Simulation summary

Within DFT-r2SCAN, Y<sub>4</sub>PNS<sub>2</sub> [No. 10] is found to have a volume of 20.0 Å³/atom.
AgInCl5 [C2/c] was studied in r2SCAN+rVV10 shifted to the HSE06 gap, where its calculated onset above band gap equals 0.08 eV, its onset of direct absorption at 10 per μm equals 1.63 eV, its direct absorption at 589 nm equals 0.29 per μm and its efficiency of an ideal solar cell 0.5 μm thick by direct absorption equals 19.4 %.
A (010) slab of Sc<sub>3</sub>As<sub>2</sub>S [No. 71] was studied in DFT-r2SCAN, where its surface energy equals 0.70 J/m2.
NiGaAlO4 [Imma] was studied in r2SCAN+U+rVV10, where its density equals 5.38 g/cm³ and its energy above competing phases equals 24 meV/atom.
Pd<sub>5</sub>Sc<sub>2</sub>Ge [No. 55] was studied in DFT-r2SCAN, where its formation energy equals -0.81 eV/atom.
Within r2SCAN+rVV10, the (100) surface of HF [Cmc21] is found to have a surface energy of 0.13 J/m2.
Within DD-RSH-CAM, as a correction to r2SCAN+rVV10, a (0001) slab of Sn<sub>2</sub>CaI<sub>6</sub> [No. 166] is found to have a surface electron affinity by DD-RSH-CAM of 3.37 eV and a surface ionisation energy by DD-RSH-CAM at the most stable face of 6.39 eV.
Within DFT (LDA), LiNaSe [No. 129] is found to have a volume of 18.8 Å³/atom.
Al<sub>4</sub>GaP<sub>5</sub> [No. 82] (+0.5% biaxial strain in the (110) plane) was studied in DFT-PBEsol (remark: without LO-TO splitting), where its highest zone-center phonon frequency equals 433 cm-1.
Within BEEF-vdW, a (11-20) slab of IrLa<sub>2</sub>Ca [No. 166] (6.2 Å film) (remark: doubtful: it includes the strain energy of another functional's geometry) is found to have a surface energy of 0.79 J/m2.
Scandium at the iron position (site 1 of 2) in Fe<sub>3</sub>O<sub>4</sub> [No. 38] (1 in 18) was studied in vdW-DF2 (remark: doubtful: it includes the strain energy of another functional's geometry), where its substitution energy equals -6.04 eV.
Within DFT-r2SCAN, AuIrTh<sub>2</sub> [No. 166] is found to have a bulk modulus of 97 GPa.
Oxygen at the sulfur position in orthorhombic GeS [No. 62] (in the growth that favours it most) was studied in r2SCAN+rVV10 with HSE06 band edges, where its formation energy with Fermi level at valence band top (charge 0) equals 0.85 eV, its formation energy with Fermi level at valence band top (charge -1) equals 2.74 eV and its formation energy with Fermi level at valence band top (charge -2) equals 4.05 eV.
Within DFT-r2SCAN, Sn<sub>2</sub>VNb<sub>3</sub>C<sub>2</sub> [No. 156] is found to have a wavelength (dip in reflectance) of 480 nm and a reflectance (dip in reflectance) of 43 %.
ZnCd<sub>3</sub>Se<sub>4</sub> [No. 115] was studied in evGW0@r2SCAN, where its calculated band gap equals 1.66 eV.
Within DFT-r2SCAN, Zn<sub>2</sub>NiZr [No. 59] is found to have an elastic constant (C11) of 219 GPa, an elastic constant (C12) of 96.5 GPa, an elastic constant (C13) of 109 GPa, an elastic constant (C22) of 182 GPa, an elastic constant (C23) of 112 GPa and an elastic constant (C33) of 152 GPa.